crystal, symmetry, case, method, remark, result
VN2F4, P2/m, -, r2SCAN+U+rVV10, -, total magnetic moment per atom 0.1 μ_B/atom
amorphous Al25Hf12.5O62.5, -, oxygen-site selenium, HSE, this method failed its lab check; a learned potential made the glass, standard deviation of the (+2/+1) trap level above EV among sites 0.46 eV; standard deviation of the (+1/0) trap level above EV among sites 0.58 eV; standard deviation of the (+2/0) trap level above EV among sites 0.48 eV
Lu1.5Sc0.5O3, Ia-3, configurationally random alloy, r²SCAN, -, mean nearest-neighbor Sc–O bond distance 2.15 Å; mean nearest-neighbor Lu–O bond distance 2.22 Å
CaCu2Se2, P-3m1, -, SevenNet-0 (machine-learned potential), -, min. optical phonon freq. at Γ (imag. as negative) 44.05 cm⁻¹
Na2MnS2, Ibam, -, PBEsol+SOC, not the ground state, largest local spin magnetic moment μ_spin 4.134 Bohr magnetons; largest magnitude of the atomic orbital moment μL 0.003 Bohr magnetons
Rb2Ce2PuS6, C2/m, -, r2SCAN+rVV10, -, site-resolved magnetic moment (Ce) 0.64 Bohr magnetons; site-resolved magnetic moment (Pu) 4.60 Bohr magnetons
BaAu2VSe4, I222, -, r2SCAN+rVV10, -, phonon band centre 124 cm⁻¹; Debye temperature from the mean phonon frequency 238 K; width of the largest phonon bandgap 59 cm⁻¹; zero-point energy correction 23.1 meV per atom; cv at 298 K 0.212 J g⁻¹ K⁻¹
β-plumbous oxide, Pbcm, oxygen-site nitrogen, HSE, -, E(3+/2+) - E_VBM 1.12 eV; E_CBM - E(3+/2+) 1.84 eV
corundum-type chromium sesquioxide, -, -, HSE06+D3, without LO-TO splitting, highest optical phonon frequency at Γ 718 cm⁻¹
AgTe2S, Cm, -, r2SCAN+rVV10, -, Fermi-level DOS including spin-orbit effects 0.35 per eV per atom
Be2SnSiP4, I-4, O on P's site, the study of a defect in HSE06 (with r2SCAN's lattice and size correction), -, "HSE06 acceptor ionisation energy of the defect, measured from the top of the valence band 1.09 eV; HSE06 energy separation between the deepest defect level and the nearest band edge 0.81 eV; EC − ED for O (HSE06) 0.83 eV"
Sc4PAs3, Cmmm, -1.5% uniaxial strain along [010], r2SCAN+SOC, -, average volume per atom 20 Å³ per atom
Li5CrI8, Cmmm, -, r2SCAN+U+rVV10 shifted to the HSE06 gap, -, refractive index n (λ → ∞) 2.16; electronic dielectric constant 4.67; optical constant n at 589 nm 2.46; Δn (long-wavelength limit) 0.012; birefringence Δn at 589 nm 0.034; absorption threshold for vertical transitions at α = 1 μm⁻¹ 2.23 eV
LaAuCu4, F-43m, -, HSE, -, DOS near EF (about ±0.2 eV) 0.399 states/eV per atom; isotropic shear modulus μ (Hill approximation) 22.84 GPa; Young's modulus E in the Hill approximation 63.63 GPa; elastic stiffness coefficient c11 132.3 GPa; elastic stiffness coefficient c12 82.59 GPa; elastic stiffness coefficient c44 21.58 GPa
Gd3Ni13B2, P6/mmm, -, r²SCAN, -, shear modulus of elasticity 79.9 GPa; Young's modulus 207 GPa; Poisson's ratio 0.29; volumetric mass density 9.17 g/cm³; B 167 GPa; universal anisotropic index 0.04
Lu3Sc4MgIr8, P4/mmm, -, r²SCAN, -, volumetric mass density 13.77 g/cm³; E_hull (compound itself excluded from the hull) 7 meV per atom; atomisation energy per atom 6.49 eV per atom
PtAuGe3, C2/m, -, r²SCAN, -, density of states at the Fermi level 0.35 per eV per atom
Na4Al3Ta(PO4)6, P1, -, r²SCAN, -, energy above the convex hull 2 meV per atom; atomisation energy per atom 5.65 eV per atom; volumetric mass density 3.43 g/cm³; SOC-corrected formation energy -2.717 eV per atom
ScVFe2, P4/mmm, -, r²SCAN, -, ħω_p 4.70 eV; Fermi velocity vF (rms) 3.93 ×10⁵ m/s; product of resistivity and mean free path 9.87 ×10⁻¹⁶ Ω m²; smallest intraband plasma frequency 4.25 eV; maximum plasma energy ħω_p 4.91 eV; product of resistivity and electron mean free path along the most favourable axis 8.79 ×10⁻¹⁶ Ω m²
Fe13Ge2, P-1, -, r²SCAN, -, ρλ along the worst axis 15.6 ×10⁻¹⁶ Ω m²; spin polarisation of the current 65 %
Sr2KTl3O4, Cm, -, MACE-MPA-0+D3(BJ) (machine-learned potential), -, K0 35 GPa
CsCl-type MnPd, -, -1.2% biaxial strain in the (001) plane, PBEsol+DMFT, not the ground state, max. long-lived d moment (PM state) 3.989 Bohr magnetons; largest equal-time local magnetic moment of any d shell 4.064 Bohr magnetons
KMn8O16, P-1, -, r2SCAN+U, -, density of states at the Fermi level 0.19 per eV per atom
BaMg2Sn2, P4/nmm, electrons, r2SCAN+SOC, "The undoped crystal's own electrons and holes change the coefficient by 10 μV/K or more up to 10²⁰ per cm³ at 300 K, up to 10²⁰ at 600 K and up to 10²¹ at 900 K, and the second set's often at heavier doping and lower temperature too. Those values, of which some even have their sign reversed, hang on the overlap, and on giving electrons and holes the same relaxation time. r2SCAN can close a real gap. HSE06 gives these bands no gap", thermoelectric power at 600 K and a carrier density of 1e+21 cm⁻³ 0 μV K⁻¹